monoclinic CaO5Te2 (space group P21/c), (100) slab, O termination above Te
functional: r2SCAN
tensile surface stress averaged over directions: 0.2 N/m

orthorhombic AuY (space group Cmcm), (001) slab, AuY termination above AuY
functional: r2SCAN
tensile surface stress averaged over directions: 0.9 N/m

orthorhombic PtScZn (space group Cmcm), (010) slab, a half layer of Zn termination above Pt
functional: r2SCAN
tensile surface stress averaged over directions: 1.0 N/m

monoclinic Li5NbO5 (space group C2/m), (001) slab, a half layer of Li termination above Li and O
functional: r2SCAN
tensile surface stress averaged over directions: 0.2 N/m

Hf2ZrN2 (space group R-3m), (01-12) surface, ending in Hf over N
functional: r2SCAN
tensile surface stress averaged over directions: 2.0 N/m

PbS3 (space group P21/m), (102) surface, ending in Pb (out of PbS) over S (out of PbS) and S
functional: r²SCAN+rVV10
tensile surface stress averaged over directions: 0.5 N/m

rhombohedral Cl12CoSc7 (space group R-3), (11-20) slab, Cl termination above Cl
functional: r2SCAN
tensile surface stress averaged over directions: 0.0 N/m

hexagonal AuLaSn (space group P63mc), (10-10) slab, AuSn termination above 2 La
functional: r2SCAN
tensile surface stress averaged over directions: 0.2 N/m